- Sr3Co2O5Cl2 [I4/mmm]: PBE+D3(BJ) unit cell volume (24 atoms) 355.2 Å³, volume per atom 14.80 Å³
- monoclinic Sc<sub>4</sub>Hf<sub>2</sub>C<sub>5</sub> [C2/m, no. 12]: GGA-PBEsol unit cell volume 304.5 Å³, number of formula units Z 2
- KV4O2F5 [Pmm2]: r2SCAN+U unit cell volume (12 atoms) 148.1 Å³
- CuLa₃Se₇Sn [P6₃, hexagonal]: HSE06 unit cell volume (Z = 2) 635.5 Å³, volume per atom 26.48 Å³
- triclinic K<sub>2</sub>SnSe<sub>3</sub> [P-1, no. 2]: r2SCAN+rVV10 unit cell volume 390.1 Å³, number of formula units Z 2, volume per atom 32.51 Å³
- hexagonal diamond Si [P63/mmc]: GFN1-xTB (tight binding) unit cell volume (4 atoms) 88.12 Å³
- tetragonal Ti<sub>3</sub>ReCo<sub>2</sub> [P4/mmm, no. 123]: r2SCAN+rVV10 unit cell volume (6 atoms) 81.31 Å³, volume per atom 13.55 Å³
- tetragonal AgCuI<sub>2</sub> [P4/nmm, no. 129]: optB86b-vdW unit cell volume (Z = 2) 227.7 Å³
- triclinic BiSb<sub>7</sub>O<sub>12</sub> [P1, no. 1]: rev-vdW-DF2 unit cell volume 321.3 Å³, number of atoms in the cell 20
- monoclinic RbNa<sub>3</sub>Pd<sub>2</sub>C<sub>4</sub> [P2<sub>1</sub>/m, no. 11]: r2SCAN+rVV10 unit cell volume (20 atoms) 389.4 Å³
- tetragonal CoNi<sub>2</sub>GeH [P4/mmm, no. 123]: r²SCAN unit cell volume 46.25 Å³, number of formula units Z 1, volume per atom 9.250 Å³
- tetragonal Sr<sub>4</sub>Ga<sub>2</sub>C [I4<sub>1</sub>/amd, no. 141]: GGA-PBEsol unit cell volume (Z = 4) 819.6 Å³, volume per atom 29.27 Å³
- dhcp Ag: rev-vdW-DF2 unit cell volume 70.12 Å³, number of atoms in the cell 4
- GdSc4 [I4/mmm]: HSE06 (remark: doubtful) unit cell volume 270.4 Å³, number of formula units Z 2
- AgHS [Aem2]: LDA (remark: doubtful: it relaxed to a cell whose proportions differ from the given one's by over 8%) unit cell volume (12 atoms) 200.6 Å³
- trigonal HfTiCN [P3m1, no. 156]: r²SCAN unit cell volume 44.05 Å³, number of atoms in the cell 4